DFT results

| crystal | space group | method | depth of the Ce³⁺ 5d level below the conduction band minimum [eV] |
|---|---|---|---|
| YAlO3 | Pnma | PBEsol, at the excited state's structure | 0.90 |